Simulation summary

formula; symmetry; theory; remark; result
Li2MgS2; P-3m1, no. 164; HSE06; -; magnetization M 0.00 μ_B/atom
KRbS; P4/nmm, no. 129; r2SCAN; without LO-TO splitting; highest phonon wavenumber at q = 0 (without LO–TO splitting) 202 cm^-1
Ni6In2C; Fm-3m; r2SCAN; -; "occupation n_3d per Ni atom 8.8; occupied Ni 3d band center relative to the Fermi level -2.08 eV; occupation n_5s per In atom 1.2; occupied In 5s band center relative to the Fermi level -7.00 eV; occupation n_5p per In atom 2.4; occupied In 5p band center relative to the Fermi level -4.13 eV"
GeRh4Sc3; P4/mmm, no. 123; r2SCAN; -; "position of the reflectivity dip 510 nm; reflectivity at the dip 37 %"